Calculated properties

[r²SCAN] cubic perovskite NbO3Sr: shear elastic modulus = 90 GPa, Young's modulus E = 234 GPa
[r²SCAN] Ir2PtRh9 (space group P4/mmm): shear elastic modulus = 166 GPa, Young's modulus E = 419 GPa, Poisson's ratio ν = 0.27, D_calc = 15 g/cc, incompressibility K = 297 GPa, universal anisotropy factor A_U = 0.23
[r2SCAN+rVV10] HgPRb2 (space group R-3m): shear elastic modulus = 7 GPa, Young's modulus E = 20 GPa
[r²SCAN] Ge4Ir3 (space group C2/m): shear elastic modulus = 52.3 GPa, Young's modulus E = 140 GPa, Poisson's ratio ν = 0.34, D_calc = 11.7 g/cc, incompressibility K = 145 GPa, universal anisotropy factor A_U = 1.9
[r²SCAN] MgP3Rh4Sr2 (space group P-4m2): shear elastic modulus = 55.0 GPa, Young's modulus E = 144 GPa, Poisson's ratio ν = 0.31, D_calc = 6.76 g/cc, incompressibility K = 127 GPa, universal anisotropy factor A_U = 0.18
[r²SCAN] Sc3PdAl3Sn2 (space group P-62m): shear elastic modulus = 52.4 GPa, Young's modulus E = 132 GPa, Poisson's ratio ν = 0.26, D_calc = 5.27 g/cc, incompressibility K = 92.4 GPa, universal anisotropy factor A_U = 0.41
[r²SCAN] Ag4Se4Si (space group Cm): shear elastic modulus = 13.3 GPa, Young's modulus E = 36.3 GPa, Poisson's ratio ν = 0.36, D_calc = 6.27 g/cc, incompressibility K = 43.8 GPa, universal anisotropy factor A_U = 0.24
[r²SCAN] ZrTi2Sb (space group P42/mmc): shear elastic modulus = 41 GPa, Young's modulus E = 110 GPa